Simulation summary

## Sb(0001) in contact with LaGaO3(120)
r²SCAN+rVV10 with HSE06 band edges results
n-type SBH: 2.27 eV

## LaIn3 in Pm-3m
DFT (r2SCAN) results
shear modulus G: 29.4 GPa
E-modulus: 74.9 GPa
Poisson's ratio (μ): 0.27
theoretical density: 7.41 g/cm³
K: 55.0 GPa
elastic anisotropy index Aᵁ: 0.03

## SbB3S6 in R3
r²SCAN+rVV10 results
theoretical density: 3.26 g/cm³
energy above the convex hull of competing phases: 87 meV/atom
E_coh per atom: 4.35 eV atom⁻¹

## HfPd2 in I4/mmm
DFT (PBEsol) results
average DOS within approximately ±0.2 eV of the Fermi level: 0.607 states/eV per atom
avg. Fermi velocity vF: 4.297 10⁵ m/s
direction-averaged ωp: 4.902 eV
ωp (basal plane): 5.374 eV
c-axis Drude plasma frequency: 3.788 eV
product of resistivity and electron mean free path, averaged over directions: 10.71 10⁻¹⁶ Ω m²

## FeCoHf amorphous alloy (atomic ratio Fe:Co:Hf = 59:21:20)
DFT (r2SCAN) results
remark: a learned potential made the glass
mass per unit volume: 9.92 g/cm³

## In6Al2N5P3 in P1, Co dopant on an Al site (Co_Al) (next to 1 N), substitution level 1/4
DFT (LDA) results
average DOS within approximately ±0.4 eV of the Fermi level: 0.155 states/eV per atom

## SrHfPd2Al in I-4m2
rVV10 results
V/N: 22.4 A^3/atom

## CaMnCr4Se8 in F-43m, +1% uniaxial strain along [111]
DFT (r2SCAN) results
maximum spin magnetic moment on a single atom: 4.444 μB
energy difference ΔE with respect to the unstrained lattice: 0.490 meV/atom
σ (uniaxial, tension positive): 0.683 GPa

## LuMn6Ge6 in P6/mmm
Meep, on r²SCAN results
wire grid polarizer contrast ratio at 365 nm: 34.9 dB
transmission of the wire grid at 365 nm: 64 %

## Sn5SSe3Te in R3m, under uniaxial strain of +0.75% in the [0001] direction
HISS results
V/N: 28.5 A^3/atom

## AgMgF3 in R-3
DFT (r2SCAN) results
electron effective mass m*: 0.58 m_0

## MgScPtAu in F-43m, (110) surface, 9.2 Å film
r²SCAN+SOC results
average DOS within approximately ±0.2 eV of the Fermi level: 0.494 states/eV per atom

## Ba2Pd4AgBi3 in P-4m2
r²SCAN+rVV10 results
bare intraband plasma frequency ħω_p: 3.72 eV
lowest unscreened intraband plasma energy over electric-field directions: 2.48 eV
energy of the lowest plasmon mode: 10.80 eV
plasmonic quality factor −ε1/ε2 at 633 nm: 0.19
solar energy absorption of an opaque layer: 47 %
luminous transmittance of a 10 nm thick film: 42 %

## YPt2Sn in P21/m
DFT (r2SCAN) results
Drude plasma energy ħΩ_p: 4.35 eV
√⟨v_F²⟩: 6.42 ×10⁵ m/s
ρλ: 17.4 ×10⁻¹⁶ Ω m²
smallest principal plasma frequency: 3.16 eV
maximum plasma energy ħω_p: 5.41 eV
product of resistivity and electron mean free path along the most favourable axis: 11.6 ×10⁻¹⁶ Ω m²

## MgMoN2 in P63/mmc
DFT (r2SCAN) results
N EFG Vzz: -1.87 10²¹ V/m²
EFG asymmetry parameter η at N: 0.00
¹⁴N nuclear quadrupole coupling constant: 0.924 MHz

## Ba2RuIrSi2 in P-4m2
r²SCAN+rVV10 results
magnitude of the Ru quadrupole coupling constant: 73.5 MHz
highest-frequency Ru NQR line: 22.0 MHz
Vzz at the Si nucleus: 0.84 ×10²¹ V/m²
asymmetry parameter of the electric field gradient at Si: 0.70

## LaIrSi-type BaPtAs, neutral Pt vacancy defect (Vac_Pt), Pt-rich growth conditions
r²SCAN+rVV10 results
formation energy of the unrelaxed defect: 1.51 eV
Δμ_tot: 0.0 μB

## a-In22.4Sn13.1Ga1.9O62.6
r²SCAN+rVV10 results
remark: a learned potential made the glass
constant-volume specific heat (harmonic approximation, 500 K): 0.428 J/(g K)
constant-volume specific heat (harmonic approximation, 600 K): 0.441 J/(g K)

## K2LiScI2Br4 in I4/m, +1.5% biaxial strain in the (110) plane
hybrid DFT (HSE06) results
theoretical VBM–CBM gap: 4.14 eV

## orthorhombic Ba2TmCu3O7
DFT (r2SCAN) results
formation energy per atom: -2.08 eV atom⁻¹

## BaSe2 in C2/c, holes
HSE06 + spin-orbit coupling results
Seebeck coefficient at 600 K and a carrier concentration of 1e+18 cm⁻³: 715 μV K⁻¹
Seebeck coefficient at 600 K and a carrier concentration of 1e+19 cm⁻³: 517 μV K⁻¹
Seebeck coefficient at 600 K and a carrier concentration of 1e+20 cm⁻³: 319 μV K⁻¹
Seebeck coefficient at 600 K and a carrier concentration of 1e+21 cm⁻³: 128 μV K⁻¹

## BaCu2Te2 in Pnma
AMSET without the carriers' screening of phonons (r²SCAN's bands fitted to HSE06's, with spin-orbit coupling) results
electron mobility at 600 K (AMSET): 24 cm²/Vs
maximum n-type power factor at 600 K (AMSET): 9.0 μW/(cm K²)
AMSET thermopower at n = 10¹⁹ cm⁻³ and T = 600 K: -353 μV K⁻¹
maximum n-type thermoelectric figure of merit at 600 K for an assumed κL: 0.41
second-best-axis μn at 600 K computed with AMSET: 14 cm²/Vs
polar optical phonon scattering rate of electrons in the pure crystal at 600 K: 145.2 per ps

## Ti2MnPt9 in P4/mmm
DFT (r2SCAN) results
Vzz at the Ti nucleus: -0.20 ×10²¹ V/m²
asymmetry parameter of the electric field gradient at Ti: 0.01
magnitude of the Ti quadrupole coupling constant: 1.20 MHz
highest-frequency Ti NQR line: 0.257 MHz
Vzz at the Mn nucleus: 0.90 ×10²¹ V/m²
asymmetry parameter of the electric field gradient at Mn: 0.11

## Ca2Fe2Ge2C in C2/m
DFT (r2SCAN) results
minimum optical phonon frequency ω_min at the Γ point (imaginary modes negative): 124.4 1/cm

## EuPdIn in Pnma
DFT (r2SCAN) results
magnetization M: 0.00 μB per atom

## RbZn2(BO3)Br2 in R32
DFT (r2SCAN) results
shear modulus G: 13.0 GPa
E-modulus: 34.8 GPa
Poisson's ratio (μ): 0.34
theoretical density: 3.42 g/cm³
K: 30.0 GPa
elastic anisotropy index Aᵁ: 3.6

## Na2BeSnF6 in P1
r²SCAN shifted to the HSE06 gap results
refractive index n (λ → ∞): 1.51
high-frequency dielectric constant: 2.29
refractive index at 589 nm: 1.54
long-wavelength birefringence: 0.028
birefringence at 589 nm: 0.032
V-number: 35

## CsIn2Sb2 in P-3m1, (0001) slab
r²SCAN+rVV10 results
work function Φ: 1.14 eV

## CuCr4SnSe8 in F-43m, recoil-free γ-ray resonance absorption by tin-119
DFT (r2SCAN) results
Sn isomer shift δ (vs. CaSnO3 or SnO2): 2.60 mm/s
QS(Sn): 0.00 mm/s

## TiW2CuCo8 in P3m1
DFT (r2SCAN) results
V/N: 12.1 A^3/atom

## Ir3Rh in Pm-3m
DFT (PBEsol) results
minimum optical phonon frequency ω_min at the Γ point (imaginary modes negative): 144.4 1/cm
EPC constant λ: 0.402
electron mean free path λ (300 K): 8.201 nm

## Ca2ZnAsN in P21/m
DFT (r2SCAN) results
elastic modulus c44: 36.8 GPa
elastic modulus c55: 34.0 GPa
elastic modulus c66: 49.4 GPa
elastic modulus c15: 6.9 GPa
elastic modulus c25: 4.8 GPa
elastic modulus c35: 7.0 GPa